Compound  Space group  Theory  C13 [GPa]  C33 [GPa]  C44 [GPa]  Drude ħω_p (rms average over x, y and z) [eV]  in-plane Drude plasma frequency [eV]  ωp ∥ c [eV]
CaPdTe  P-6m2, no. 187  DFT-PBEsol  24.63  81.13  18.03  2.356  2.464  2.124